DFT results

With PET-MAD-S 1.6 (machine-learned potential), we obtain for Al6ZnCa2 (space group No. 12) a volume of the unit cell (Z = 2) of 359.6 Å³.

Calculations on CuBaAs (space group No. 194) with DFT-LDA yield a volume of the unit cell (6 atoms) of 141.7 Å³.

With PET-OMat-S (machine-learned potential), we obtain for Cu6ScLaCa (space group No. 191) a volume of the unit cell of 334.6 Å³ and a number of formula units Z of 2.

Calculations on TaW3 (space group No. 166) with r2SCAN meta-GGA yield a volume of the unit cell (hexagonal axes) of 195.6 Å³ and a number of formula units Z of 3.

With GGA-PBE, we obtain for ordered KTa0.5Nb0.5O3 (space group No. 44) a volume of the unit cell of 264.9 Å³, a number of atoms in the cell of 20 and a volume per atom of 13.24 Å³.

Calculations on InKBr3 (space group No. 146) with r2SCAN meta-GGA yield a volume of the unit cell (hexagonal axes, Z = 6) of 1097 Å³.

Calculations on In3AlP2As2 (space group Amm2) with HSE06 hybrid DFT yield a volume of the unit cell (16 atoms) of 409.5 Å³.

Calculations on ordered K0.5Na0.5LaO2 (space group No. 51) with r2SCAN meta-GGA yield a volume of the unit cell of 283.5 Å³, a number of atoms in the cell of 16 and a volume per atom of 17.72 Å³.

Calculations on rhombohedral perovskite NbKO3 with PET-MAD-S 1.6 (machine-learned potential) yield a volume of the unit cell (hexagonal axes, Z = 3) of 196.4 Å³.

Calculations on C5H8F4N2O (space group No. 15) with rVV10 yield a volume of the unit cell (80 atoms) of 692.2 Å³.

With r2SCAN meta-GGA, we obtain for TbZn (space group Pm-3m) a volume of the unit cell (2 atoms) of 45.16 Å³.

Calculations on LaTlS2 (space group No. 166) with r2SCANh yield a volume of the unit cell (hexagonal axes) of 352.8 Å³, a number of atoms in the cell of 12 and a volume per atom of 29.40 Å³.

With GGA-PBEsol, we obtain for rock-salt CaPo a volume of the unit cell (8 atoms) of 268.8 Å³.

With PET-OMAD-S (machine-learned potential), we obtain for half-Heusler IrTiSb (space group No. 216) a volume of the unit cell (12 atoms) of 229.1 Å³.

With r2SCAN meta-GGA, we obtain for Ni5Li2Si3 (space group No. 166) a volume of the unit cell (hexagonal axes) of 314.1 Å³, a number of formula units Z of 3 and a volume per atom of 10.47 Å³.

Calculations on Mo2GaC MAX phase (space group P63/mmc) with MACE-MPA-0 (machine-learned potential) yield a volume of the unit cell of 106.2 Å³ and a number of atoms in the cell of 8.

Calculations on L12 SnPt3 with DFT-LDA yield a volume of the unit cell (4 atoms) of 62.84 Å³.

Calculations on Sn3ZrSSe7 (space group Cm) with rev-vdW-DF2 yield a volume of the unit cell (Z = 2) of 639.1 Å³.

With DFT-LDA, we obtain for tetragonal HfO2 a volume of the unit cell (Z = 2) of 63.83 Å³.

With GGA-PBE, we obtain for RuAuC2O6 (space group No. 148) a volume of the unit cell (hexagonal axes) of 345.0 Å³ and a number of atoms in the cell of 30.

Calculations on MnCs2F4 (space group No. 139) with vdW-DF yield a volume of the unit cell (Z = 2) of 295.8 Å³.

Calculations on RhThAs (space group No. 216) with r2SCAN+SOC yield a volume of the unit cell of 273.9 Å³, a number of atoms in the cell of 12 and a volume per atom of 22.82 Å³.

Calculations on YNbC2 (space group R-3m) with r2SCAN+SOC yield a volume of the unit cell (hexagonal axes, Z = 3) of 159.0 Å³.

Calculations on Hg2Cd2SeTe3 (space group No. 156) with MACE-MPA-0 (machine-learned potential) yield a volume of the unit cell of 283.7 Å³ and a number of formula units Z of 1.